Computed values

Crystal; Symmetry; System; Theory; Result
C5H10; P2_1/c; -; HSE06 hybrid DFT; "calculated least direct gap 8.37 eV; calculated band gap with spin-orbit coupling 8.20 eV"
CoPdNi2 intermetallic; P4/mmm; -; DFT (PBEsol); "longitudinal speed of sound in a polycrystal 5.900 km/s; transverse speed of sound in a polycrystal 3.160 km/s; elastic Debye temperature 464.6 K"
InSb0.25As0.75/Ga0.0625In0.9375As heterostructure, coherently strained to (001)-oriented InAs; -; -; HSE06 + spin-orbit coupling; "electron barrier from the first layer into the second -0.0712 eV; hole barrier from the first layer into the second 0.286 eV; calculated first layer's gap 0.0625 eV; calculated second layer's gap 0.277 eV"
rubidium lithium scandium fluoride (Rb2LiScF6); Fm-3m; -; N12; "lowest optical phonon at the zone centre (negative if imaginary) 96.80 cm⁻¹; mean electronic relative permittivity 2.228; long-wavelength refractive index (mean over directions) 1.493; birefringence (extraordinary less ordinary index) 0.000"
palladium platinum antimonide (PdPtSb4); P2_1/c; -; r2SCAN meta-GGA; "electrons per atom (filled shells, Pd 4d) 9.2; band centre from the Fermi level (filled shells, Pd 4d) -3.82 eV; electrons per atom (filled shells, Pt 5d) 8.9; band centre from the Fermi level (filled shells, Pt 5d) -3.97 eV; electrons per atom (filled shells, Sb 5s) 1.7; band centre from the Fermi level (filled shells, Sb 5s) -9.34 eV"
magnesium aluminum hydride (MgAl2H8); P-3m1; electrons; HSE06 + spin-orbit coupling; "Seebeck coefficient at 900 K (doping 1e+18 per cm³) -673 μV/K; Seebeck coefficient at 900 K (doping 1e+19 per cm³) -474 μV/K; Seebeck coefficient at 900 K (doping 1e+20 per cm³) -279 μV/K; Seebeck coefficient at 900 K (doping 1e+21 per cm³) -109 μV/K"
ordered Mg0.5Zn0.5S; Pmn2_1; calculated at 600 K; r2SCAN meta-GGA; "lattice thermal conductivity within one 100 nm grain (a) 5.0 W/(m K); lattice thermal conductivity within one 100 nm grain (b) 3.2 W/(m K); lattice thermal conductivity within one 100 nm grain (c) 4.3 W/(m K)"
ordered Sn0.25Si0.25Ge0.5C; I2_12_12_1; -; HSE06 hybrid DFT; energy of formation 0.34 eV per atom
Y2ZrIn intermetallic; P4/mmm; -; r2SCAN meta-GGA; "field gradient Vzz (In) -2.37 ×10²¹ V/m²; field gradient's asymmetry (In) 0.00; quadrupole coupling size (In) 44.2 MHz; highest NQR line (In) 7.36 MHz"
vanadium sulfide (VS3); P2_1/m; -; r²SCAN + spin-orbit coupling; "orbital moments (spins along [0.42 0.05 1], V) -0.011 μB; orbital moments (spins along [1 0.60 −0.06], V) -0.013 μB"
SrScGa2Al2 intermetallic; P-3m1; -; r2SCAN meta-GGA; mean interband ε2 from 800 to 2500 nm 30
Cu9Al2Ge; P4/mmm; -; r2SCAN meta-GGA; "permittivity at 633 nm (ε1) -13; permittivity at 633 nm (ε2) 7.4"
BaSiO3; P212121; at 300 K; r2SCAN meta-GGA; cubic forces at classical thermal displacements percent of harmonic 15
mercury bromide (HgBr2); P-3m1; -; r²SCAN+rVV10; "gap slope with pressure -29.8 meV/GPa; calculated gap slope with log volume 0.58 eV; calculated least direct gap slope with log volume -0.91 eV; hydrostatic bulk modulus 19.5 GPa"
Mg2RhHfTaO8(100) slab; C2; -; r2SCAN meta-GGA; surface energy 0.88 J/m²
francium mercury fluoride (Fr3Hg2F7); I4/mmm; -; r2SCAN meta-GGA; distance to the next valence band 0.00 eV